Simulation summary

| crystal | symmetry | theory | energy of Mn²⁺'s emission from r2SCAN+U [eV] |
|---|---|---|---|
| monoclinic MgCl₆ | C2/m, #12 | r2SCAN+U, scaled to measurement | 1.94 |
| tetragonal Mg₃Sc(AsO₄)(SO₄)₃ | P4̄m2, #115 | r2SCAN+U, scaled to measurement | 2.60 |